Calculated properties

| Compound | Space group | Theory | Result |
|---|---|---|---|
| monoclinic UNa$_2$GeTe$_4$ | P2/m, no. 10 | r2SCAN+rVV10 | mean Bader charge on sodium atoms 0.85 e; mean Bader charge on uranium atoms 1.77 e; mean Bader charge on germanium atoms 0.55 e; mean Bader charge on tellurium atoms -1.00 e |
| C14H14Cl2Zr | C2/c | r2SCAN+rVV10 | mean Bader charge on zirconium atoms 2.16 e; mean Bader charge on carbon atoms -0.13 e; mean Bader charge on hydrogen atoms 0.08 e; mean Bader charge on chlorine atoms -0.68 e |
| orthorhombic SnIn$_5$La$_6$ | Immm, no. 71 | r2SCAN meta-GGA | mean Bader charge on lanthanum atoms 1.20 e; mean Bader charge on indium atoms -1.14 e; mean Bader charge on tin atoms -1.50 e |
| monoclinic C$_{16}$H$_{13}$FN$_2$O$_6$ | P2$_1$, no. 4 | r2SCAN+rVV10 | mean Bader charge on carbon atoms 0.53 e; mean Bader charge on hydrogen atoms 0.13 e; mean Bader charge on oxygen atoms -1.15 e; mean Bader charge on nitrogen atoms -1.31 e; mean Bader charge on fluorine atoms -0.68 e |